We ran hybrid DFT (HSE06) on Nb4MgK2O8 (R-3m, rhombohedral) and found that its total magnetic moment per formula unit is 0.00 μB.